BaNb2O6 (space group Pbam) by DFT-r2SCAN → unit cell volume (Z = 2) 250.2 Å³
cubic Cu7Ge (space group Fm-3m) by PET-OMat-S (machine-learned potential) → unit cell volume 392.9 Å³, number of formula units Z 4, volume per atom 12.28 Å³
Zr3Si (space group I4/mmm) by DFT-r2SCAN → unit cell volume 162.2 Å³, number of atoms in the cell 8
cubic InTe (space group Fm-3m) by r2SCAN+rVV10 → unit cell volume (Z = 4) 237.8 Å³, volume per atom 29.73 Å³
orthorhombic ScTeI (space group Pmmn) by r2SCAN+D4 → unit cell volume (Z = 2) 205.3 Å³, volume per atom 34.21 Å³
orthorhombic Al2SiO5 (space group Cmcm) by DFT-PBE → unit cell volume 307.0 Å³, number of atoms in the cell 32
monoclinic NbFe2Co8 (space group C2/m) by PET-OMat-S (machine-learned potential) → unit cell volume 254.1 Å³, number of formula units Z 2, volume per atom 11.55 Å³
Cd4TeS3 (space group R3m) by r2SCAN+rVV10 → unit cell volume (hexagonal axes) 653.0 Å³, number of atoms in the cell 24
monoclinic Ba(N3)2 (space group P21/m) by DFT-r2SCAN → unit cell volume 227.5 Å³, number of formula units Z 2, volume per atom 16.25 Å³
tetragonal CoAg (space group P4/mmm) by DFT-PBEsol → unit cell volume 27.44 Å³, number of formula units Z 1
cubic LiRh2Bi (space group Fm-3m) by DFT-r2SCAN → unit cell volume 249.0 Å³, number of formula units Z 4
In3Ga2As4Sb (space group Cm) by SevenNet-l3i5+D3(BJ) (machine-learned potential) → unit cell volume 549.7 Å³, number of atoms in the cell 20